Calculated properties

Formula  Symmetry  System  Theory  Remark  Result
Sc2NiAs2  P6_3mc, No. 186  -  r²SCAN  -  E_hull 10 meV per atom; cohesion energy 4.97 eV/atom; total density of states (TDOS) at E_F 0.11 per eV per atom; γ_band 1.30 mJ/(mol K²); mass density 5.66 g cm⁻³
amorphous indium-germanium-selenium (17 at.% In, 23 at.% Ge and 60 at.% Se)  -  -  r²SCAN+rVV10  a learned potential made the glass  S_vib(300 K) 4.93 k_B per atom; zero-point energy per atom 25.7 meV per atom
ZnRuSbO6  P4_2nm, No. 102  -  r²SCAN  -  molar heat capacity at constant volume at 50 K 19.8 J/(mol K); molar heat capacity at constant volume at 100 K 63.0 J/(mol K); molar heat capacity at constant volume at 200 K 129.6 J/(mol K); molar heat capacity at constant volume at 298 K 167.4 J/(mol K); molar heat capacity at constant volume at 600 K 207.0 J/(mol K); molar heat capacity at constant volume at 1000 K 217.8 J/(mol K)
Ni3AuSi6  R-3m, No. 166  -  r²SCAN  -  S_vib at 50 K 21 J/(mol K); S_vib at 100 K 63 J/(mol K); S_vib at 200 K 161 J/(mol K); S_vib at 298 K 240 J/(mol K); S_vib at 600 K 401 J/(mol K); S_vib at 1000 K 525 J/(mol K)
ZrTiSi2O8  Immm  -  PBEsol  -  lowest ω_opt(Γ) (< 0 if imaginary) 36.71 1/cm; directionally averaged linear coefficient of thermal expansion (CTE) at room temperature 4.804 ppm/°C; Grüneisen constant γ at room temperature 1.207; isobaric heat capacity at room temperature 207.6 J/(mol K); entropy at 298.15 K 165.4 J/(mol K)
Ti6AsN4  Cmcm  -  r²SCAN  -  E_hull 49 meV per atom; cohesion energy 6.20 eV/atom; total density of states (TDOS) at E_F 0.49 per eV per atom; γ_band 12.8 mJ/(mol K²); mass density 5.61 g cm⁻³
TiMoZn4  F-43m  -  r²SCAN  -  E_hull 30 meV per atom; cohesion energy 2.85 eV/atom; total density of states (TDOS) at E_F 0.42 per eV per atom; γ_band 5.94 mJ/(mol K²); mass density 7.99 g cm⁻³
Ag2CdSiSe4  I-42m  -  r²SCAN+rVV10, harmonic, at constant volume  -  harmonic heat capacity C_V at 298 K (r2SCAN) 187.2 J/(mol K)
spinel Mg2GeO4  -  -  r²SCAN  -  S_vib at 50 K 2.1 J/(mol K); S_vib at 100 K 13.3 J/(mol K); S_vib at 200 K 53.9 J/(mol K); S_vib at 298 K 96.6 J/(mol K); S_vib at 600 K 196.7 J/(mol K); S_vib at 1000 K 280.7 J/(mol K)
MgNiMn3O8  R-3m, No. 166  -  r²SCAN+U  -  S_vib at 50 K 6 J/(mol K); S_vib at 100 K 30 J/(mol K); S_vib at 200 K 104 J/(mol K); S_vib at 298 K 182 J/(mol K); S_vib at 600 K 369 J/(mol K); S_vib at 1000 K 525 J/(mol K)
Ti5NbC5  Cm, No. 8  double counting: fixed, bands: pbesol, kelvin: 600  PBEsol+DMFT at 600 K with a fixed double counting  -  proportion of states on the magnetic ions at the poorer edge of the DMFT band gap, defined as 0 if the gap is absent or set by a broad band 0.00 %; electronic heat capacity coefficient by DMFT 9.71 mJ/(mol K²)
TiVMoMn  P4mm, No. 99  -  r²SCAN  -  E_hull 74 meV per atom; cohesion energy 4.65 eV/atom; total density of states (TDOS) at E_F 1.16 per eV per atom; γ_band 10.96 mJ/(mol K²); mass density 7.04 g cm⁻³
TaWCo3Cu  R3m, No. 160  -  PBEsol+DMFT  doubtful: the result may owe much to the strain of another method's geometry  Sommerfeld coefficient γ 31.974 mJ/(mol K²)
Pt2Ag  P-3m1, No. 164  -  r²SCAN  -  E_hull 33 meV per atom; cohesion energy 4.76 eV/atom; total density of states (TDOS) at E_F 0.94 per eV per atom; γ_band 6.63 mJ/(mol K²); mass density 17.49 g cm⁻³; formation energy with SOC -0.016 eV/atom
Mo3RhB3  Cmcm, No. 63  -  r²SCAN  -  E_hull 29 meV per atom; cohesion energy 6.30 eV/atom; total density of states (TDOS) at E_F 0.47 per eV per atom; γ_band 7.70 mJ/(mol K²); mass density 9.22 g cm⁻³
YCu7O12  Im-3, No. 204  -  PBEsol+DMFT  -  Sommerfeld coefficient γ 26.92 mJ/(mol K²)
Ni7Ir  Fm-3m, No. 225  -  r²SCAN  -  E_hull 16 meV per atom; cohesion energy 4.95 eV/atom; total density of states (TDOS) at E_F 1.27 per eV per atom; γ_band 23.84 mJ/(mol K²); mass density 11.22 g cm⁻³; formation energy with SOC 0.005 eV/atom
MgGe(PO4)2  C2/m, No. 12  -  r²SCAN  -  molar heat capacity at constant volume at 50 K 14 J/(mol K); molar heat capacity at constant volume at 100 K 59 J/(mol K); molar heat capacity at constant volume at 200 K 138 J/(mol K); molar heat capacity at constant volume at 298 K 187 J/(mol K); molar heat capacity at constant volume at 600 K 256 J/(mol K); molar heat capacity at constant volume at 1000 K 282 J/(mol K)
TbNi6Ge4  P-6m2  -  r²SCAN, harmonic, at constant volume  -  harmonic heat capacity C_V at 298 K (r2SCAN) 256 J/(mol K)
Co2Ag2Ir3  Cm, No. 8  -  PBEsol+DMFT  -  Sommerfeld coefficient γ 55.202 mJ/(mol K²)
Y2ScMg  Cmmm, No. 65  -  r²SCAN  -  E_hull 84 meV per atom; cohesion energy 3.47 eV/atom; total density of states (TDOS) at E_F 1.06 per eV per atom; γ_band 10.04 mJ/(mol K²); mass density 3.59 g cm⁻³
Mo2Ru7Co  P3m1, No. 156  -  PBEsol+DMFT  -  Sommerfeld coefficient γ 30.00 mJ/(mol K²)
NiPd7Cu4  P-1, No. 2  -  r²SCAN  -  E_hull 34 meV per atom; cohesion energy 4.13 eV/atom; total density of states (TDOS) at E_F 0.57 per eV per atom; γ_band 16.1 mJ/(mol K²); mass density 10.76 g cm⁻³
VCr3Rh12  P4/mmm, No. 123  -  r²SCAN  -  E_hull 8 meV per atom; cohesion energy 5.24 eV/atom; total density of states (TDOS) at E_F 0.97 per eV per atom; γ_band 36.6 mJ/(mol K²); mass density 11.03 g cm⁻³